DFT results

According to r2SCAN+U, Li2CuRuF8 [Cmmm, no. 65] has an average partial charge on lithium by Bader partitioning of 0.93 e, an average partial charge on copper by Bader partitioning of 1.43 e, an average partial charge on ruthenium by Bader partitioning of 2.22 e and an average partial charge on fluorine by Bader partitioning of -0.69 e.